Computed values

formula & symmetry & method & result \\
\hline
In$_5$Ba$_5$Si & P-6m2 & r²SCAN & energy above the convex hull 86 meV/atom; crystal binding energy relative to isolated atoms 2.95 eV per atom; N(E$_F$) 0.38 per eV per atom; γ$_{band}$ 9.9 mJ/(mol K²); ρ$_{calc}$ 5.50 g/cc \\
MgHf3Pt2 & Pmc21 & r²SCAN & energy above the convex hull 28 meV/atom; crystal binding energy relative to isolated atoms 6.18 eV per atom; N(E$_F$) 0.59 per eV per atom; γ$_{band}$ 8.34 mJ/(mol K²); ρ$_{calc}$ 13.17 g/cc; formation enthalpy with spin-orbit coupling -0.833 eV per atom \\
Zn$_3$Ca & Pnma & r²SCAN & energy above the convex hull 25 meV/atom; crystal binding energy relative to isolated atoms 1.89 eV per atom; N(E$_F$) 0.42 per eV per atom; γ$_{band}$ 3.92 mJ/(mol K²); ρ$_{calc}$ 5.22 g/cc \\
Sc5InGe2 & I4/mcm & r²SCAN & energy above the convex hull 43 meV/atom; crystal binding energy relative to isolated atoms 4.52 eV per atom; N(E$_F$) 0.50 per eV per atom; γ$_{band}$ 9.36 mJ/(mol K²); ρ$_{calc}$ 4.67 g/cc \\
La$_3$SbP$_2$ & Immm & r2SCAN+rVV10 & energy above the convex hull 45 meV/atom; crystal binding energy relative to isolated atoms 5.44 eV per atom; N(E$_F$) 0.06 per eV per atom; γ$_{band}$ 0.78 mJ/(mol K²); ρ$_{calc}$ 5.54 g/cc; formation enthalpy with spin-orbit coupling -1.678 eV per atom \\
Ir$_4$NiCo$_4$ & I4/mmm & r²SCAN & energy above the convex hull 54 meV/atom; crystal binding energy relative to isolated atoms 5.74 eV per atom; N(E$_F$) 0.99 per eV per atom; γ$_{band}$ 20.97 mJ/(mol K²); ρ$_{calc}$ 15.8 g/cc; formation enthalpy with spin-orbit coupling 0.034 eV per atom \\
GaRuSr$_2$N & P4/mmm & r²SCAN & energy above the convex hull 118 meV/atom; crystal binding energy relative to isolated atoms 3.94 eV per atom; N(E$_F$) 0.40 per eV per atom; γ$_{band}$ 4.70 mJ/(mol K²); ρ$_{calc}$ 5.45 g/cc \\
Ce$_2$BaK$_3$O$_6$ & C2/m & r2SCAN+U & energy above the convex hull 0.0 meV/atom; N(E$_F$) 0.76 per eV per atom; γ$_{band}$ 21.4 mJ/(mol K²); ρ$_{calc}$ 4.73 g/cc \\
Ga$_3$Au$_5$Sr$_2$ & P-4m2 & r²SCAN & energy above the convex hull 61 meV/atom; crystal binding energy relative to isolated atoms 3.49 eV per atom; N(E$_F$) 0.26 per eV per atom; γ$_{band}$ 6.2 mJ/(mol K²); ρ$_{calc}$ 10.46 g/cc; formation enthalpy with spin-orbit coupling -0.572 eV per atom \\
In$_3$AgSr$_6$ & P2$_1$/m & r²SCAN & energy above the convex hull 48 meV/atom; crystal binding energy relative to isolated atoms 2.46 eV per atom; N(E$_F$) 0.37 per eV per atom; γ$_{band}$ 8.6 mJ/(mol K²); ρ$_{calc}$ 4.58 g/cc \\
Sn$_3$MnCu$_2$S$_8$ & R-3m & r²SCAN & energy above the convex hull 0.0 meV/atom; crystal binding energy relative to isolated atoms 3.74 eV per atom; N(E$_F$) 0.009 per eV per atom; γ$_{band}$ 0.3 mJ/(mol K²); ρ$_{calc}$ 4.65 g/cc; formation enthalpy with spin-orbit coupling -0.567 eV per atom \\
Nb2MoRh & P4/mmm & r²SCAN & energy above the convex hull 44 meV/atom; crystal binding energy relative to isolated atoms 6.24 eV per atom; N(E$_F$) 0.79 per eV per atom; γ$_{band}$ 7.44 mJ/(mol K²); ρ$_{calc}$ 9.80 g/cc \\
Al$_2$PtFe & Fm-3m & r²SCAN & energy above the convex hull 75 meV/atom; crystal binding energy relative to isolated atoms 5.07 eV per atom; N(E$_F$) 0.32 per eV per atom; γ$_{band}$ 3.04 mJ/(mol K²); ρ$_{calc}$ 9.59 g/cc; formation enthalpy with spin-orbit coupling -0.678 eV per atom \\
Zr$_3$CS$_3$ & P2$_1$/m & r²SCAN & energy above the convex hull 13 meV/atom; crystal binding energy relative to isolated atoms 6.44 eV per atom; N(E$_F$) 0.22 per eV per atom; γ$_{band}$ 3.64 mJ/(mol K²); ρ$_{calc}$ 4.94 g/cc \\
Fe$_9$Mn$_3$C$_4$ & P1 & r²SCAN & energy above the convex hull 147 meV/atom; crystal binding energy relative to isolated atoms 5.01 eV per atom; N(E$_F$) 0.38 per eV per atom; γ$_{band}$ 14.4 mJ/(mol K²); ρ$_{calc}$ 7.48 g/cc \\
Au8Ge2Bi & C2/m & r²SCAN & energy above the convex hull 105 meV/atom; crystal binding energy relative to isolated atoms 3.30 eV per atom; N(E$_F$) 0.36 per eV per atom; γ$_{band}$ 9.3 mJ/(mol K²); ρ$_{calc}$ 14.48 g/cc; formation enthalpy with spin-orbit coupling 0.113 eV per atom \\